First-principles data

Task: estimate the DFT-r2SCAN result for triclinic Cr₂WV₆ (P1̄).
Answer: formation energy relative to the convex hull 41 meV per atom, atomization energy per atom 4.76 eV/atom, density of states at the Fermi energy 1.02 per eV per atom, band-structure Sommerfeld coefficient γ_band 21.60 mJ/(mol K²), mass density 8.21 g/cm^3 and ΔHf (incl. SOC) 0.018 eV/atom

Q: What does r²SCAN+U give for monoclinic TiMnLaSrO₆ (P2/c)?
A: The formation energy relative to the convex hull is 10 meV per atom, the density of states at the Fermi energy is 0.05 per eV per atom, the band-structure Sommerfeld coefficient γ_band is 1.2 mJ/(mol K²) and the mass density is 5.89 g/cm^3.

Q: What does DFT-r2SCAN give for tetragonal NbZr₂Sc (P4/mmm)?
A: The formation energy relative to the convex hull is 110 meV per atom, the atomization energy per atom is 5.36 eV/atom, the density of states at the Fermi energy is 1.03 per eV per atom, the band-structure Sommerfeld coefficient γ_band is 9.76 mJ/(mol K²) and the mass density is 5.99 g/cm^3.

Task: estimate the r²SCAN+rVV10 result for Ca2NiCu (R3m).
Answer: formation energy relative to the convex hull 29 meV per atom, atomization energy per atom 3.43 eV/atom, density of states at the Fermi energy 0.68 per eV per atom, band-structure Sommerfeld coefficient γ_band 6.36 mJ/(mol K²) and mass density 3.33 g/cm^3

Q: What does DFT-r2SCAN give for monoclinic Mn₂Zr₃ (C2/c)?
A: The formation energy relative to the convex hull is 103 meV per atom, the atomization energy per atom is 4.71 eV/atom, the density of states at the Fermi energy is 0.98 per eV per atom, the band-structure Sommerfeld coefficient γ_band is 11.50 mJ/(mol K²) and the mass density is 6.41 g/cm^3.

Q: What does DFT-r2SCAN give for monoclinic Ga₂Au₂Ni (P2₁/m)?
A: The formation energy relative to the convex hull is 44 meV per atom, the atomization energy per atom is 3.65 eV/atom, the density of states at the Fermi energy is 0.35 per eV per atom, the band-structure Sommerfeld coefficient γ_band is 4.10 mJ/(mol K²), the mass density is 12.31 g/cm^3 and the ΔHf (incl. SOC) is -0.229 eV/atom.

Task: estimate the DFT-r2SCAN result for cubic Ta₄CuTe₄Se₄ (F4̄3m).
Answer: formation energy relative to the convex hull 15 meV per atom, atomization energy per atom 4.85 eV/atom, density of states at the Fermi energy 0.62 per eV per atom, band-structure Sommerfeld coefficient γ_band 19.0 mJ/(mol K²), mass density 8.38 g/cm^3 and ΔHf (incl. SOC) -0.625 eV/atom

Q: What does DFT-r2SCAN give for SrAgZn2Ge (Imm2)?
A: The formation energy relative to the convex hull is 67 meV per atom, the atomization energy per atom is 2.63 eV/atom, the density of states at the Fermi energy is 0.32 per eV per atom, the band-structure Sommerfeld coefficient γ_band is 3.80 mJ/(mol K²) and the mass density is 6.40 g/cm^3.

Task: estimate the DFT-r2SCAN result for hexagonal MoHfAs (P6̄2m).
Answer: formation energy relative to the convex hull 27 meV per atom, atomization energy per atom 5.69 eV/atom, density of states at the Fermi energy 0.34 per eV per atom, band-structure Sommerfeld coefficient γ_band 2.40 mJ/(mol K²), mass density 11.51 g/cm^3 and ΔHf (incl. SOC) -0.741 eV/atom

Q: What does DFT-r2SCAN give for monoclinic Al₁₁RuLa (C2/m)?
A: The formation energy relative to the convex hull is 34 meV per atom, the atomization energy per atom is 4.14 eV/atom, the density of states at the Fermi energy is 0.38 per eV per atom, the band-structure Sommerfeld coefficient γ_band is 11.7 mJ/(mol K²) and the mass density is 4.01 g/cm^3.

Task: estimate the DFT-r2SCAN result for monoclinic Cu₆PtPd₅ (C2/m).
Answer: formation energy relative to the convex hull 33 meV per atom, atomization energy per atom 4.23 eV/atom, density of states at the Fermi energy 0.43 per eV per atom, band-structure Sommerfeld coefficient γ_band 12.1 mJ/(mol K²), mass density 11.44 g/cm^3 and ΔHf (incl. SOC) -0.099 eV/atom

Q: What does DFT-r2SCAN give for SrYAuSi3 (Fmmm)?
A: The formation energy relative to the convex hull is 50 meV per atom, the atomization energy per atom is 4.61 eV/atom, the density of states at the Fermi energy is 0.37 per eV per atom, the band-structure Sommerfeld coefficient γ_band is 5.22 mJ/(mol K²), the mass density is 5.87 g/cm^3 and the ΔHf (incl. SOC) is -0.735 eV/atom.